With r2SCAN+rVV10, we obtain for Zn9Be2Mn2As2Te10 in P4_2/nmc, tetragonal a largest atomic moment of 3.97 μB, a magnetisation of 0.00 T and a lead of parallel spins over the best other order of -432 meV per magnetic atom.
Calculations on Cu2AlGeTe4 in I-42m, tetragonal with r2SCAN+rVV10 yield a states at Fermi level with spin-orbit coupling of 0.35 per eV per atom.
With HSE06 on a learned potential's paths, we obtain for yttrium vacancy migration in beta-YPS (ion charge: 3, path: the easiest) a migration barrier of 1.41 eV.
With r2SCAN+rVV10, we obtain for Ba8IrPt3 in R-3m, rhombohedral a states at Fermi level with spin-orbit coupling of 0.47 per eV per atom.
Calculations on C14H10ClP in P2_1, monoclinic with r2SCAN+rVV10 shifted to the HSE06 gap yield an onset of direct absorption at 1 per μm of 4.40 eV, a calculated onset above band gap of 0.10 eV, an onset of direct absorption at 10 per μm of 4.95 eV, a direct absorption at 589 nm of 0.00 per μm and an efficiency of an ideal solar cell 0.5 μm thick by direct absorption of 0.0 %.
Calculations on wolframite-type gallium orthotantalate with GW (G0W0@HSE06) yield a calculated smallest direct gap of 6.003 eV.
Calculations on V3Te2Se2 in C2/m with DFT-HSE06 yield a calculated band gap of 0.34 eV.
Calculations on the (11-22) Ti3O surface in P-31c, trigonal (top layer 3 Ti, then 2 O) with DFT-r2SCAN yield an outer atoms move out from slab middle (Ti) of -0.09 Å.
With r2SCANh, we obtain for InS (indium(II) sulfide) in Pnnm, orthorhombic an onset of strong absorption (10 per μm) of 2.855 eV, a reflectance at 589 nm of 24.96 %, a refractive index at 589 nm of 2.997, an extinction coefficient at 589 nm of 0.000, a refractive index at 193 nm of 2.004 and an extinction coefficient at 193 nm of 2.031.
With r2SCAN+rVV10 with HSE06 band edges, we obtain for Cm ScAl3N4 (010) [wurtzite (11-20)] on a P-3m1 ZrSe2 (0001) substrate a valence offset (film less substrate) of -0.60 eV and a conduction offset (film less substrate) of 3.59 eV.
With DFT-r2SCAN, we obtain for La3Mo2N6 in I4/mmm, tetragonal (remark: elastically unstable) an elastic constant (C11) of 185 GPa, an elastic constant (C12) of 285 GPa, an elastic constant (C13) of 99.6 GPa, an elastic constant (C33) of 274 GPa, an elastic constant (C44) of 68.9 GPa and an elastic constant (C66) of 116 GPa.
Calculations on Cs2PdC2 in P-3m1, trigonal (evaluated at temperature T = 300 K) with DFT-r2SCAN yield a cubic forces at classical thermal displacements percent of harmonic of 20, a four phonon percent of heat carrying phonons scattering of 19 and a tunnelling percent of conductivity of 3.
With DFT-r2SCAN, we obtain for Pt3B in Imm2, orthorhombic a states at Fermi level with spin-orbit coupling of 0.45 per eV per atom and a cohesive energy with spin-orbit coupling of 5.55 eV/atom.
Calculations on B27 titanium monosilicide with DFT-r2SCAN yield a vibrational free energy (50 K) of 55 meV/atom, a vibrational free energy (100 K) of 54 meV/atom, a vibrational free energy (200 K) of 46 meV/atom, a vibrational free energy (298 K) of 30 meV/atom, a vibrational free energy (600 K) of -59 meV/atom and a vibrational free energy (1000 K) of -233 meV/atom.
With DFT-r2SCAN, we obtain for Hg2GeSe4 in I-42m, tetragonal a lattice thermal conductivity in its best direction at 300 K by the Boltzmann equation in r2SCAN of 0.78 W/(m K).
With DFT-r2SCAN, we obtain for melilite-type Er2Be2GeO7 an electron density of states mass of 0.48 m_e, an effective density of conduction states at 300 K of 8.3e+18 per cm³ and a distance to the next conduction band of 1.04 eV.